Simulation summary

1. tetragonal Mo4C (space group I4_1/amd): r2SCAN volume of the conventional unit cell 276.4 Å³, number of atoms in the cell 20, volume per atom 13.82 Å³
2. tetragonal Cd5STe4 (space group I4/mmm): PBE volume of the conventional unit cell 550.7 Å³, number of atoms in the cell 20
3. rhombohedral Ti4C3N (space group R-3m): GFN1-xTB (tight binding) volume of the conventional unit cell (hexagonal axes, Z = 3) 231.9 Å³, volume per atom 9.665 Å³
4. orthorhombic PrNiGa2 (space group Cmmm): r2SCAN volume of the conventional unit cell (16 atoms) 306.7 Å³, volume per atom 19.17 Å³
5. Ca2CrWO6 (space group P-1): r²SCAN+U volume of the conventional unit cell (10 atoms) 114.3 Å³
6. K3RhH4F10 (space group P-1): r²SCAN+rVV10 volume of the conventional unit cell 467.6 Å³, number of atoms in the cell 36
7. rhombohedral SnGeTe2 (space group R-3m): PBE volume of the conventional unit cell (hexagonal axes) 356.8 Å³, number of formula units Z 3, volume per atom 29.73 Å³
8. tetragonal Tl2SnTe (space group I-42d): PET-OMat-S (machine-learned potential) volume of the conventional unit cell 658.9 Å³, number of formula units Z 4
9. rhombohedral CdAl4Sb4S (space group R3m): r2SCAN volume of the conventional unit cell (hexagonal axes) 862.6 Å³, number of formula units Z 3
10. MoCu2Al (space group Cmmm): MACE-MPA-0 (machine-learned potential) volume of the conventional unit cell 106.1 Å³, number of formula units Z 2
11. Cs4Sn5 (space group I4): r²SCAN+rVV10 volume of the conventional unit cell 1054 Å³, number of atoms in the cell 18
12. monoclinic Pd2GeSi (space group P2_1/m): PBE volume of the conventional unit cell (8 atoms) 128.1 Å³
13. α-dirhodium trioxide: MACE-MPA-0 (machine-learned potential) volume of the conventional unit cell (hexagonal axes, 30 atoms) 328.2 Å³
14. hexagonal YCo3B2 (space group P6/mmm): PBEsol volume of the conventional unit cell 63.17 Å³, number of formula units Z 1, volume per atom 10.53 Å³
15. tetragonal Sc2Mg2Co (space group I4/mmm): r2SCAN volume of the conventional unit cell (Z = 2) 201.5 Å³
16. tetragonal CaIrPtSi2 (space group I-4m2): MACE-MPA-0 (machine-learned potential) volume of the conventional unit cell (Z = 2) 170.9 Å³
17. alpha-germanium(II) selenide (space group Pnma): rev-vdW-DF2 volume of the conventional unit cell (8 atoms) 187.1 Å³
18. cubic Ir4AlGa3 (space group Im-3m): PBEsol volume of the conventional unit cell 218.3 Å³, number of formula units Z 2, volume per atom 13.64 Å³
19. hexagonal LaIr3Pt2 (space group P6/mmm): PBEsol volume of the conventional unit cell 106.4 Å³, number of atoms in the cell 6, volume per atom 17.73 Å³
20. monoclinic WRuIr2Pt (space group P2_1/m): r2SCAN volume of the conventional unit cell 579.2 Å³, number of atoms in the cell 40
21. TiMnSb (space group F-43m): r2SCAN volume of the conventional unit cell 237.4 Å³, number of atoms in the cell 12
22. L11 PtCu (space group R-3m): PBE volume of the conventional unit cell (hexagonal axes, Z = 3) 84.33 Å³, volume per atom 14.05 Å³
23. monoclinic Sn2CSiO8 (space group C2): PBE volume of the conventional unit cell 343.1 Å³, number of atoms in the cell 24
24. tetragonal ZrSnO4 (space group P-4m2): PBEsol volume of the conventional unit cell 68.18 Å³, number of atoms in the cell 6